Calculated properties

We ran r²SCAN on orthorhombic ordered W₀.₅Mo₀.₅O₃ (Amm2) and found that its switching energy barrier ΔE (upper limit) is 74.4 meV atom⁻¹, its upper limit on the depth of the polar energy well is 74.4 meV atom⁻¹ and its energy of the nonpolar reference structure relative to the polar phase is 74.4 meV atom⁻¹.
We ran r²SCAN on orthorhombic LaTiTaO₆ (lanthanum titanium tantalum oxide) (Pna2₁) and found that its switching energy barrier ΔE (upper limit) is 51.5 meV atom⁻¹, its upper limit on the depth of the polar energy well is 51.5 meV atom⁻¹, its intrinsic coercive field E_c (upper bound) is 785 MV/cm and its energy of the nonpolar reference structure relative to the polar phase is 51.5 meV atom⁻¹.
We ran r²SCAN on orthorhombic Cu₃VO₆ (copper vanadium oxide) (Cmc2₁) and found that its switching energy barrier ΔE (upper limit) is 60.9 meV atom⁻¹ and its energy of the nonpolar reference structure relative to the polar phase is 60.9 meV atom⁻¹.
We ran r²SCAN on ZnAl10O16 (R3m) and found that its switching energy barrier ΔE (upper limit) is 311 meV atom⁻¹, its upper limit on the depth of the polar energy well is 161 meV atom⁻¹ and its energy of the nonpolar reference structure relative to the polar phase is 161 meV atom⁻¹.